DFT results

Within r2SCAN meta-GGA, La4Au [I4/mmm] is found to have an energy above hull of 13 meV/atom, a cohesive energy of 4.20 eV/atom, a states at Fermi level of 0.98 per eV per atom, an unenhanced Sommerfeld coefficient of 11.55 mJ/(mol K²), a density of 7.37 g/cm³ and a formation energy with spin-orbit coupling of -0.373 eV/atom. Nb12GaSn3 [Pmmm] was studied in r2SCAN meta-GGA, where its energy above hull equals 19 meV/atom, its cohesive energy equals 5.83 eV/atom, its states at Fermi level equals 1.47 per eV per atom, its unenhanced Sommerfeld coefficient equals 55.5 mJ/(mol K²), its density equals 8.74 g/cm³ and its formation energy with spin-orbit coupling equals -0.222 eV/atom. SrLa3Au4 [P4/mmm] was studied in r2SCAN meta-GGA, where its energy above hull equals 55 meV/atom, its cohesive energy equals 4.24 eV/atom, its states at Fermi level equals 0.78 per eV per atom, its unenhanced Sommerfeld coefficient equals 14.72 mJ/(mol K²), its density equals 9.94 g/cm³ and its formation energy with spin-orbit coupling equals -0.838 eV/atom. FeNiZn2 [P4/mmm] was studied in r2SCAN meta-GGA, where its energy above hull equals 57 meV/atom, its cohesive energy equals 3.18 eV/atom, its states at Fermi level equals 0.41 per eV per atom, its unenhanced Sommerfeld coefficient equals 3.84 mJ/(mol K²) and its density equals 8.41 g/cm³. LiBiSn2Se4 [P2/m] was studied in r2SCAN+rVV10, where its energy above hull equals 45 meV/atom, its cohesive energy equals 3.35 eV/atom, its states at Fermi level equals 0.03 per eV per atom, its unenhanced Sommerfeld coefficient equals 0.56 mJ/(mol K²), its density equals 6.29 g/cm³ and its formation energy with spin-orbit coupling equals -0.581 eV/atom. Ca3AuGa3Ge2 [P-62m] was studied in r2SCAN meta-GGA, where its energy above hull equals 12 meV/atom, its cohesive energy equals 3.54 eV/atom, its states at Fermi level equals 0.17 per eV per atom, its unenhanced Sommerfeld coefficient equals 3.60 mJ/(mol K²), its density equals 5.98 g/cm³ and its formation energy with spin-orbit coupling equals -0.667 eV/atom. Within r2SCAN meta-GGA, Ca2YGa8 [Immm] is found to have an energy above hull of 4 meV/atom, a cohesive energy of 3.38 eV/atom, a states at Fermi level of 0.30 per eV per atom, an unenhanced Sommerfeld coefficient of 7.7 mJ/(mol K²) and a density of 5.30 g/cm³. Nb3RhC [Cmcm] was studied in r2SCAN meta-GGA, where its energy above hull equals 53 meV/atom, its cohesive energy equals 6.95 eV/atom, its states at Fermi level equals 0.74 per eV per atom, its unenhanced Sommerfeld coefficient equals 8.75 mJ/(mol K²) and its density equals 8.77 g/cm³.